Er4Ni13C4 [Cmmm] / r²SCAN / L* value 77 / a* (CIELAB colour) 1 / b* 4 / C* 4